Q: What does r2SCAN meta-GGA give for Na3MoO4(IO3) (space group P-1)?
A: The cell volume is 366.5 Å³ and the number of atoms in the cell is 24.

Q: What does r2SCAN meta-GGA give for Pd$_2$NiNb$_3$Ti$_6$ (space group Cmmm, No. 65)?
A: The cell volume is 385.3 Å³ and the number of formula units Z is 2.

Q: What does DFT (PBEsol) give for Co$_2$NiSi$_2$ (space group Pmma, No. 51)?
A: The cell volume (Z = 2) is 112.4 Å³.

Q: What does r2SCAN meta-GGA give for AlHg$_2$AgSe$_4$ (space group I$\bar{4}$2m, No. 121)?
A: The cell volume is 432.0 Å³ and the number of atoms in the cell is 16.